We ran r²SCAN+U on Ba2Tb2Mn4O11 (Ibam, #72) and found that its total moment (4f moments not included) is 0.00 μB per formula unit. When ErFe4B (P6/mmm, #191) is calculated with r2SCAN, the total moment (4f moments not included) is 8.38 μB per formula unit, the magnetization μ₀M without 4f moments is 1.26 T and the percentage spin polarisation at EF without 4f moments is -9. When Tl3Tm3US8 (R-3m, #166) is calculated with r²SCAN+rVV10, the total moment (4f moments not included) is 0.00 μB per formula unit. When Nd3Tl (Pm-3m, #221) is calculated with r2SCAN, the total moment (4f moments not included) is 1.22 μB per formula unit, the magnetization μ₀M without 4f moments is 0.12 T and the percentage spin polarisation at EF without 4f moments is 2. When Dy3NiGaS7 (P63) is calculated with r2SCAN, the total moment (4f moments not included) is 0.00 μB per formula unit. We ran r2SCAN on Ho5Rh3 (P63/mcm) and found that its total moment (4f moments not included) is 0.57 μB per formula unit, its magnetization μ₀M without 4f moments is 0.037 T and its percentage spin polarisation at EF without 4f moments is 10. We ran r2SCAN on PrMgNi4H4 (Pmn21, #31) and found that its total moment (4f moments not included) is 0.00 μB per formula unit. When Tb3MnB7 (Cmcm, #63) is calculated with r2SCAN, the total moment (4f moments not included) is 0.00 μB per formula unit. When Pr5Ga3 (P4/ncc) is calculated with r2SCAN, the total moment (4f moments not included) is 0.66 μB per formula unit, the magnetization μ₀M without 4f moments is 0.033 T and the percentage spin polarisation at EF without 4f moments is -5.